CaInSbSe in R3m | SevenNet-l3i5 (machine-learned potential) | enthalpy of formation -0.9 eV per atom
Mg3Ta2O8 in C2/c | r2SCAN | enthalpy of formation -3.1 eV per atom
BaLaMg2Ni in P4/mmm, No. 123 | r2SCAN | enthalpy of formation -0.1 eV per atom
MoPt5 in Cmmm | HSE06 | enthalpy of formation -0.2 eV per atom
rock-salt KBr in Fm-3m, No. 225 | rVV10 | enthalpy of formation -1.8 eV per atom [lab value: formation enthalpy = -94.12 kcal/mol, or -2.041 eV/atom (NaCl type, 298 K)]
Hf4CdC2As in P-6m2, No. 187 | r2SCAN+rVV10 (remark: doubtful: it includes the strain energy of another functional's geometry) | enthalpy of formation -0.9 eV per atom
BaRh2SnAs in I4mm, No. 107 | r2SCAN | enthalpy of formation -0.8 eV per atom
BaRh3Sn2 in P6/mmm, No. 191 | r2SCAN | enthalpy of formation -0.6 eV per atom